Calculations on FeGa₂ in No. 47 with r²SCAN yield a conventional cell volume of 46.49 Å³ and a number of formula units Z of 1.

With SevenNet-0 (machine-learned potential), we obtain for Sn₄S₄SeTe₃ in No. 8 a volume of the unit cell of 681.3 Å³ and a number of formula units Z of 2.